Calculations on In on Sc's site in ScInSe2 [R3m] (in the growth that favours it most) with r2SCAN+rVV10 with HSE06 band edges (remark: further charges may be stable) yield a defect formation energy at mid-gap of 0.48 eV. Calculations on SrBiMnFeO6 [R3] with r2SCAN+U yield a main component V_zz of the EFG tensor at Sr of 2.37 ×10²¹ V/m², a η of the EFG at Sr of 0.00, an absolute value of the nuclear quadrupole coupling constant of strontium of 17.5 MHz, a frequency of the uppermost Sr NQR line of 2.92 MHz, a main component V_zz of the EFG tensor at Bi of -18.7 ×10²¹ V/m² and a η of the EFG at Bi of 0.00. Calculations on chromium replacing zinc in orthorhombic CdZn3Se4 [Amm2] (Wyckoff 4e, x = 0.5, y = 0.25, z = 0.25) with r2SCAN+rVV10 with HSE06 band edges yield a zero-phonon transition energy for electron capture by the q = +1 defect of 1.38 eV, a relaxation energy E_rel (electron capture, initial charge +1) of 0.27 eV, a mean phonon energy E_ph for capture of an electron by the +1 charge state of 23 meV, a lower-bound estimate of the Huang–Rhys parameter S for electron trapping in charge state +1 of 11.9, a classical electron capture barrier for charge state +1 of 1.15 eV and a luminescence band maximum for radiative capture of an electron by the defect with charge +1 of 1.11 eV. With r²SCAN, we obtain for monoclinic CaBi2O4 [C2/m] an average phonon frequency of the Ca atoms of 222 cm^-1, an average phonon frequency of the Bi atoms of 104 cm^-1 and an average phonon frequency of the O atoms of 362 cm^-1. Calculations on a-SbTe (atomic ratio Sb:Te = 35:65) with r2SCAN+rVV10 (remark: a learned potential made the glass; this method failed its lab check; its conductivities tend to be low) yield a κ_AF at 600 K of 0.165 W m-1 K-1. Calculations on a K(110) coating on Sr-terminated orthorhombic perovskite-structured SrZrO3(101) with r2SCAN+rVV10 yield an interface distance d_int of 2.70 Å. Calculations on α-PtO2 [P-3m1] with r2SCAN+rVV10 yield a main component V_zz of the EFG tensor at O of -8.26 ×10²¹ V/m², a η of the EFG at O of 0.00, an absolute value of the nuclear quadrupole coupling constant of oxygen of 5.11 MHz and a frequency of the uppermost O NQR line of 1.53 MHz. With r2SCAN+rVV10, we obtain for amorphous Si54Zr25Al21 oxynitride with 51% N (remark: a learned potential made the glass) a Cahill-Pohl minimum thermal conductivity at 300 K of 1.3 W m-1 K-1, a high-temperature k_min from the Cahill model of 1.6 W m-1 K-1, a longitudinal acoustic (LA) sound velocity v_LA of 7.31 km s⁻¹ and a S-wave velocity of 4.06 km s⁻¹. Calculations on D022 ZrAl3 with HSE yield an average volume per atom of 17.5 Å3/atom. Calculations on monoclinic Cd2PtPuO6 [C2/m] with r2SCAN shifted to the HSE06 gap yield a calculated E_onset − E_g of 0.05 eV, an optical absorption edge at 10 μm⁻¹ (direct transitions only) of 1.75 eV, an optical absorption coefficient for vertical transitions at a wavelength of 589 nm of 32 per μm and a photovoltaic efficiency limit of a 0.5 μm film from direct optical transitions of 28.7 %. Calculations on monoclinic Sr2Ru2Ga3 [C2/m] with r²SCAN yield an absorption cross section per unit volume of a small sphere in water from 400 to 700 nm of 21 μm²/μm³ and an absorption cross section per unit volume of a small sphere in water from 700 to 1350 nm of 5.9 μm²/μm³. Calculations on rhombohedral BiMgO3 [R-3] with r²SCAN yield a C11 of 237 GPa, a C12 of 90.1 GPa, a C13 of 81.7 GPa, a C33 of 213 GPa, a C44 of 67.7 GPa and a C14 of -2.9 GPa.